Crystal  Space group  Method  Remark  Result
Sr2Pd6P3  P-62m  r2SCAN  -  cell volume 199.8 Å³; number of formula units Z 1
AuPd₂Zn intermetallic  P4/mmm, tetragonal  HISS  doubtful: it relaxed to a cell whose proportions differ from the given one's by over 8%  cell volume (4 atoms) 61.35 Å³
KSr2V3O10  P4/mmm  PBE+U  -  cell volume (16 atoms) 211.2 Å³; volume per atom 13.20 Å³
MgMn₃Pt₁₂ intermetallic  P4/mmm, tetragonal  r2SCAN  -  cell volume 239.8 Å³; number of atoms in the cell 16; volume per atom 14.99 Å³
gallium niobium oxide GaNbO₄  Cmmm, orthorhombic  r2SCAN  -  cell volume (12 atoms) 130.6 Å³
LaIr2SnSi  I4mm  PBEsol  -  cell volume (Z = 2) 193.4 Å³
delta-MoN  P63mc  revTPSS  -  cell volume 159.5 Å³; number of atoms in the cell 16
potassium tin sulfide K₂Sn₂S₅  C2/c, monoclinic  HSE06  -  cell volume (Z = 4) 979.6 Å³; volume per atom 27.21 Å³